MgPb3S4 (C2/m) by GAM → volume of the unit cell 421.8 Å³, number of atoms in the cell 16
chalcopyrite CdSiAs2 (I-42d) by PBEsol → volume of the unit cell (16 atoms) 379.3 Å³
Ca2MgSi2O7 (P-421m) by PBEsol → volume of the unit cell (24 atoms) 304.9 Å³
In4P3Sb (R3m) by PBEsol → volume of the unit cell (hexagonal axes) 661.1 Å³, number of formula units Z 3
GaAl4N2P3 (I-4m2) by HSE06 → volume of the unit cell (Z = 2) 314.2 Å³
Al2NAs (P-4m2) by PBEsol → volume of the unit cell 62.35 Å³, number of formula units Z 1
Cs4Rb4AuTl6In5 (R-3) by r2SCAN+rVV10 → volume of the unit cell (hexagonal axes) 4895 Å³, number of formula units Z 6
InGa2SbAs2 (P3m1) by PBEsol → volume of the unit cell 159.2 Å³, number of atoms in the cell 6
Re2RhPt8 (C2/m) by r2SCAN → volume of the unit cell 329.6 Å³, number of formula units Z 2
FeB (Cmcm) by r2SCAN+rVV10 → volume of the unit cell (8 atoms) 64.08 Å³
RaCd2V2O8 (I4_1/acd) by r2SCAN+U → volume of the unit cell 1531 Å³, number of formula units Z 8
TiN (P6_3/mmc) by r2SCAN+SOC → volume of the unit cell 39.26 Å³, number of formula units Z 2
AlSiCN (Pmc2_1) by HSE06 → volume of the unit cell 165.4 Å³, number of atoms in the cell 16
Ge6S3Se2Te (C2/m) by PET-MAD-S 1.6 (machine-learned potential) → volume of the unit cell 549.5 Å³, number of formula units Z 2
Y2SiSe (R-3m) by r2SCAN+D3(BJ)-ATM → volume of the unit cell (hexagonal axes) 295.2 Å³, number of formula units Z 3, volume per atom 24.60 Å³
TiW5 (Cmmm) by r2SCAN → volume of the unit cell (12 atoms) 189.6 Å³